{"formula": "tetragonal Co₃Al₂Si", "sg": "No. 123", "xc": "r2SCAN", "logarithmic derivative of the magnetic moment with respect to volume": 1.76, "incompressibility K [GPa]": 205}
{"formula": "monoclinic Pd₈Pt₂Al", "sg": "No. 12", "xc": "r2SCAN", "average volume per atom [A^3/atom]": 14.8}
{"formula": "CsNpVBr6", "sg": "P312", "xc": "r2SCAN+U", "minimum V–Br interatomic distance [Å]": 2.68, "minimum Np–Br interatomic distance [Å]": 2.91, "minimum Cs–Br interatomic distance [Å]": 3.64}
{"formula": "tetragonal Cs₂SrEuBi₂", "sg": "No. 115", "xc": "HSE06", "computed minimum direct band gap [eV]": 1.35}
{"formula": "orthorhombic Pd₈AuGe₂", "sg": "No. 71", "xc": "r2SCAN", "Ge-site V_zz [×10²¹ V/m²]": 3.39, "Ge-site field-gradient asymmetry parameter": 0.81, "absolute value of the nuclear quadrupole coupling constant of germanium [MHz]": 16.0, "max. NQR freq. (Ge) [MHz]": 2.53}
{"formula": "Ba3Al2N4", "sg": "Pnna", "case": "at 600 K", "xc": "r2SCAN", "lattice component of thermal conductivity (κ_l) [W/(m·K)]": 1.9, "lattice thermal conductivity κ_l in the absence of isotopic disorder [W/(m·K)]": 1.9, "phonon thermal conductivity for a grain size of 100 nm [W/(m·K)]": 1.8, "lattice thermal diffusivity (D_lat) [mm²/s]": 0.86, "C_V [MJ/(m³ K)]": 2.19, "anharmonic phonon line width in % of frequency (heat-capacity-weighted average)": 4.2}
{"formula": "triclinic C₁₂H₁₂CdCl₂N₂O₂", "sg": "No. 2", "xc": "r2SCAN+rVV10", "vib. free energy (50 K) [meV atom⁻¹]": 202, "vib. free energy (100 K) [meV atom⁻¹]": 201, "vib. free energy (200 K) [meV atom⁻¹]": 195, "vib. free energy (298 K) [meV atom⁻¹]": 185, "vib. free energy (600 K) [meV atom⁻¹]": 136, "vib. free energy (1000 K) [meV atom⁻¹]": 34}
{"formula": "delafossite CuAlO2", "sg": "R-3m", "xc": "HSE06", "computed electronic band gap [eV]": 3.49}
{"formula": "tetragonal Fe₅Co₄Al", "sg": "No. 123", "xc": "r2SCAN", "average volume per atom [A^3/atom]": 11.7}
{"formula": "tetragonal Mg₃CdTe₄", "sg": "No. 115", "xc": "r2SCAN+rVV10", "ratio of bulk modulus to shear modulus": 2.99, "v_l [km s⁻¹]": 3.65, "transverse wave speed c_T [km s⁻¹]": 1.76, "v_m [km s⁻¹]": 1.97, "Debye temperature θ_D [K]": 182, "κ_min [W/(m·K)]": 0.38}
{"formula": "trigonal NiRhF₆", "sg": "No. 149", "xc": "r2SCAN+U", "shear modulus μ [GPa]": 40.8, "Young's modulus [GPa]": 105, "Poisson ratio": 0.29, "ρ [g/cm3]": 4.99, "incompressibility K [GPa]": 81.9, "elastic anisotropy (universal index)": 0.49}
{"formula": "rhombohedral Mg₂Cd₃S₅", "sg": "No. 160", "case": "under an applied pressure of 0.5 GPa", "xc": "r2SCAN", "ΔV/V_0 [%]": -0.808}
{"formula": "BaRu6O12", "sg": "I4/m", "xc": "r2SCAN", "ρ [g/cm3]": 6.73, "signed distance to the hull of all other phases (positive above) [meV atom⁻¹]": 14, "cohesive energy [eV/atom]": 5.26, "D(E_F) [per eV per atom]": 0.29}
{"formula": "rhombohedral MgHg₆Se₅Te₂", "sg": "No. 160", "case": "biaxial ε_∥ = -2.4%, (0001) plane", "xc": "r2SCAN", "unit-cell parameter a [Å]": 4.336, "c-axis lattice parameter [Å]": 77.49, "ρ [g/cm3]": 7.415, "nearest-neighbor distance averaged over all atoms [Å]": 2.670, "smallest first-neighbour distance of magnesium [Å]": 2.559, "maximum first-shell Mg–neighbour separation r_max [Å]": 2.730}
{"formula": "ZrTi2Mn", "sg": "Immm", "xc": "r2SCAN", "single-crystal elastic constant C11 [GPa]": 262, "single-crystal elastic constant C12 [GPa]": 83.4, "single-crystal elastic constant C13 [GPa]": 70.9, "single-crystal elastic constant C22 [GPa]": 220, "single-crystal elastic constant C23 [GPa]": 87.3, "single-crystal elastic constant C33 [GPa]": 228}
{"formula": "trigonal BaAg₂MgV₂O₈", "sg": "No. 147", "case": "Ag monovacancy", "xc": "r2SCAN with HSE06 band edges", "remark": "further charges may be stable", "emission bandwidth at 300 K for electron capture by a center of charge 0 [eV]": 0.64}
{"formula": "monoclinic C₅H₄N₄O", "sg": "No. 14", "xc": "r2SCAN+rVV10", "energy above hull (E_hull) [meV atom⁻¹]": 407, "cohesive energy [eV/atom]": 4.92, "ρ [g/cm3]": 1.71}
{"formula": "orthorhombic Ti₂Rh₅Ir", "sg": "No. 38", "xc": "r2SCAN", "orbital-resolved DOS at E_F for Ti 3d (eV⁻¹ per Ti atom)": 0.75, "orbital-resolved DOS at E_F for Rh 4d (eV⁻¹ per Rh atom)": 0.58, "orbital-resolved DOS at E_F for Ir 5d (eV⁻¹ per Ir atom)": 0.53}
{"formula": "orthorhombic Mg₆AgAu₅", "sg": "No. 65", "xc": "r2SCAN", "ε_2^inter(0.5 eV)": 45, "ε_2^inter(0.75 eV)": 25, "ε_2^inter(1 eV)": 21, "ε_2^inter(1.25 eV)": 25, "ε_2^inter(1.5 eV)": 31, "ε_2^inter(2 eV)": 13}
{"formula": "tetragonal Hf₅RhNi₄", "sg": "No. 123", "xc": "MACE-MPA-0 (machine-learned potential)", "elastic constant C44 [GPa]": 42.08, "ν_H": 0.372, "longitudinal wave speed c_L in a polycrystal [km s⁻¹]": 3.982, "isotropic aggregate V_S [km s⁻¹]": 1.795, "elastic-constant Debye temperature T_D [K]": 237.0}
{"formula": "hexagonal AgCuFe₂O₄", "sg": "No. 187", "case": "T = 300 K", "xc": "r2SCAN+U", "lattice thermal conductivity κ_L in the a direction [W/(m·K)]": 16, "b-axis lattice thermal conductivity [W/(m·K)]": 16, "κ_L along c [W/(m·K)]": 26}
{"formula": "orthorhombic FeTaSe₃", "sg": "No. 36", "xc": "r2SCAN+rVV10", "Fe-projected spin moment magnitude from a calculation with spin-orbit coupling [Bohr magnetons]": 2.80}
{"formula": "double perovskite Sr₂ScSbO₆", "sg": "No. 14", "case": "substitutional Zr impurity at the Sc site, defect formation energy minimized over growth conditions", "xc": "r2SCAN with HSE06 band edges", "formation energy with the Fermi level at midgap [eV]": -0.41}
{"formula": "orthorhombic HfMoGe", "sg": "No. 62", "xc": "r2SCAN", "lowest zone-center optical phonon frequency (negative if imaginary) [cm^-1]": 85.34}